Calculated properties

orthorhombic copper germanate
functional: DFT (r2SCAN)
net magnetic moment μ: 0.00 μ_B/atom

Cs2CuHg2O4 [P21/m]
functional: r2SCAN+rVV10
remark: the magnetic order is undecided
net magnetic moment μ: 0.01 μ_B/atom

LiKSe3 [Cmc21]
functional: r2SCAN+rVV10
net magnetic moment μ: 0.00 μ_B/atom

Ac2Ge3O9 [I23]
functional: DFT (r2SCAN)
net magnetic moment μ: 0.00 μ_B/atom

C2H7As [P-1]
functional: r2SCAN+D4
net magnetic moment μ: 0.00 μ_B/atom

Rb4Bi2O5 [P21/m]
functional: r2SCAN+rVV10
net magnetic moment μ: 0.00 μ_B/atom

NaBaInAs2 [I-4m2]
functional: r2SCAN+rVV10
net magnetic moment μ: 0.00 μ_B/atom

InGaS2 [I4/mcm]
functional: optB86b-vdW
net magnetic moment μ: 0.00 μ_B/atom

CoBO3 [R-3c]
functional: DFT (r2SCAN)
net magnetic moment μ: 0.00 μ_B/atom

In4HgPd5 [P4/mmm]
functional: DFT (r2SCAN)
net magnetic moment μ: 0.00 μ_B/atom

TiGeSe [P4/nmm]
functional: DFT (r2SCAN)
net magnetic moment μ: 0.00 μ_B/atom

CuNi [P4/mmm], cell parameters taken from AuCu
functional: DFT-PBEsol
net magnetic moment μ: 0.19 μ_B/atom